Task: estimate the DFT-r2SCAN result for Ba3Ag2Ge2 (C2/m).
Answer: unscreened intraband plasma energy 2.37 eV, minimum Drude plasma frequency over polarization directions 1.25 eV, lowest plasmon energy 9.49 eV, solar absorptivity of the opaque material 56 %, visible light transmittance of a 10 nm film 34 % and bandwidth of hyperbolic dispersion 0.06 eV

Q: What does DFT-r2SCAN give for orthorhombic Cu₂Ga₂Al (Pmmn, #59)?
A: The unscreened intraband plasma energy is 6.40 eV, the minimum Drude plasma frequency over polarization directions is 5.27 eV, the lowest plasmon energy is 14.88 eV, the quasi-static Q_LSPR (−ε_1/ε_2) at 633 nm is 0.23, the solar absorptivity of the opaque material is 30 % and the visible light transmittance of a 10 nm film is 11 %.